Calculated properties

Crystal, Symmetry, Method, Mean EB(Pd 3d5/2) with the core hole included [eV], Range of Pd 3d5/2 core-level binding energies across sites [eV]
monoclinic Bi2Pd2Sr, "P21/m, no. 11", "r2SCAN, with a core hole", 336.18, 0.18